TiSi3C4 (space group P3m1, trigonal) / Meep, on r2SCAN with the gap of HSE06 / metalens zone efficiency at 532 nm 23 %